DFT results

Ru₂HfGe [Fm3̄m] by r2SCAN → computed band gap with spin-orbit coupling 0.00 eV
InGa₂Al₃As₄Sb₂ [Cm] by r2SCAN → volume 25.8 Å³/atom
(PCl₄)(ICl₂) [P4̄2₁m] by r2SCAN+rVV10 → electron density of states mass 2.5 m_e, effective density of conduction states at 300 K 1e+20 per cm³, distance to the next conduction band 0.24 eV, hole mass 16 m_e, hole density of states mass 21 m_e, effective density of valence states at 300 K 2.4e+21 per cm³
rhombohedral Ga₂O₃ (0001) with a trigonal SrZn₂As₂ (0001) overlayer by r2SCAN+rVV10 with HSE06 band edges → valence offset (film less substrate) 3.05 eV, conduction offset (film less substrate) -0.50 eV